First-principles data

compound; space group; theory; energy of adsorption of H2O at a metal or metalloid ion site [eV]; energy of adsorption of NH3 at a metal or metalloid ion site [eV]; H2O adsorption energy minus NH3 adsorption energy on a metal/metalloid cation [eV]
CuTcO4 (1-10) surface; P-1, No. 2; DFT-r2SCAN; -0.93; -1.49; 0.57